Computed values

Compound; Space group; Case; Functional; Remark; Result
Ti3TaN; C2/m, no. 12; -; r2SCAN; -; "optical reflectivity R at 450 nm 48 %; optical reflectivity R at 550 nm 53 %; optical reflectivity R at 633 nm 56 %; optical reflectivity R at 650 nm 57 %"
Ba2Mg2As2O; I4/mmm, no. 139; -; r2SCAN; -; frequency of the lowest Γ-point optical mode (negative values denote imaginary frequencies) 69.36 cm⁻¹
LaPt2Al2; I4/mmm, no. 139; -; r2SCAN; -; "imaginary part of the interband dielectric function at 3 eV 9.3; imaginary part of the interband dielectric function at 5 eV 6.7"
CaF2(111) [Fm-3m] on CaMg2As2(0001) [P-3m1]; -; -; r²SCAN+rVV10; -; "W_sep 0.42 J m-2; shortest nearest-neighbor distance across the interface 2.10 Å; interface dipole Δ -0.97 eV"
Pt2In3; P-3m1, no. 164; -3% uniaxial strain parallel to [11-20]; r2SCAN; -; computed E_gap 0.00 eV
ordered Sr0.5Ca0.5CuF4; I422, no. 97; -; PBEsol; -; computed E_gap 1.02 eV
Sc4Zr5; I4/mmm, no. 139; -; r2SCAN; -; "bare Drude plasma energy 3.01 eV; first (lowest) plasmon energy 7.13 eV; localised surface plasmon Q factor (−ε1/ε2) for 633 nm light 0.38; solar absorptance of an opaque sample 38 %; visible light transmission (VLT) through a 10 nm film 30 %; spectral width of the hyperbolic regime 0.00 eV"
Tc(0001) [P63/mmc] on SnSe(100) [Pnma]; -; -; r²SCAN+rVV10; this method failed a lab check: work of separation; W_sep 1.98 J m-2